First-principles data

A Cl dopant on an O site in monoclinic C₆H₄N₄O₃Zn (space group #14) (Wyck. 4e, frac. coords [0.29, 0.55, 0.7]) was studied in hybrid DFT (HSE06), where its transition level above valence band (+1/0) equals 1.57 eV, its transition level below conduction band (+1/0) equals 2.66 eV, its transition level above valence band (0/-1) equals 1.87 eV and its transition level below conduction band (0/-1) equals 2.36 eV.